First-principles data

compound, space group, method, average vibrational frequency of the iron atoms [cm⁻¹], average vibrational frequency of the selenium atoms [cm⁻¹], average vibrational frequency of the sulfur atoms [cm⁻¹]
FeSeS, P21/c, r2SCAN meta-GGA, 274, 205, 326